At the DFT-PBEsol level, MgIn2GeN4 [Pmm2] shows a unit-cell volume (Z = 1) of 106.3 Å³.

According to hybrid DFT (HSE06), AgGaTe2 [P-4m2] has a conventional cell volume of 123.3 Å³, a number of formula units Z of 1 and a volume per atom of 30.83 Å³.